Formula, Symmetry, Case, Theory, Remark, Result
LaCu8Al4, No. 139, -, DFT (r2SCAN), -, shear modulus μ 39.5 GPa; tensile modulus 106 GPa; Poisson's ratio (μ) 0.34; ρ 6.65 g/cm³; K 112 GPa; universal anisotropic index 1.5
LiBS2O8, No. 7, -, r²SCAN+SOC, -, magnitude of the valence-band spin splitting 4 meV; CB spin splitting 0.00 meV
AuAlS2, No. 15, "(001) biaxial strain, ε = +1.5%", DFT (PBEsol), doubtful, mean clamped-ion dielectric constant 9.173; isotropically averaged refractive index n(λ → ∞) 3.029
Cs2CaZn2S4, No. 12, under uniaxial strain of +2% in the [010] direction, DFT (r2SCAN), -, volume 27.0 Å3/atom
Zn4B6O13, No. 217, -, r²SCAN+rVV10, -, E_f -2.35 eV/atom
C14H9MnO7, No. 2, -, r²SCAN+rVV10, -, average Bader charge of Mn 1.17 e; average Bader charge of H 0.08 e; average Bader charge of C 0.47 e; average Bader charge of O -1.20 e
Zr4NbC5, I4/mmm, "W substituting for Nb, 1 in 5", DFT (r2SCAN), -, DOS near EF (about ±0.4 eV) 0.223 states/eV per atom
CaLa2Pd9, P4/mmm, -, DFT (r2SCAN), -, "ħω_p (intraband, unscreened) 4.01 eV; energy of the lowest plasmon mode 0.98 eV; width of the transparency window above the plasmon 0.00 eV; absorptance averaged over the solar spectrum in the opaque limit 53 %; visible light transmittance of a 10 nm film 22 %; hyperbolic bandwidth 0.00 eV"
α-V2O5, -, under uniaxial strain of +4.5% in the [010] direction, DFT (r2SCAN), -, lowest zone-centre optic mode frequency (negative when imaginary) 71.60 cm-1
BaCaOS, No. 186, -, PBEsol+U+D4, -, bulk modulus B 54 GPa
BaPd3Au2, No. 191, -, DFT-LDA, -, DOS near EF (about ±0.2 eV) 0.656 states/eV per atom
Ba2Ga3Si, No. 187, -, DFT (r2SCAN), -, R(450 nm) 47 %; R(550 nm) 39 %; R(633 nm) 33 %; R(650 nm) 33 %
Sc2W4Si3C3, No. 12, -, DFT (r2SCAN), -, bulk modulus B 209 GPa
CH4EuNaO7P2, No. 14, -, r²SCAN+rVV10, -, computed minimum direct band gap 0.67 eV
NiCu3, No. 65, "(0 0 1)-oriented surface, outermost layer a half layer of NiCu, subsurface 2 Cu", DFT (r2SCAN), -, surface energy 2.03 J m-2
ZrCoSn, P-62m, (30-32) surface, DFT (r2SCAN), -, work function φ 4.11 eV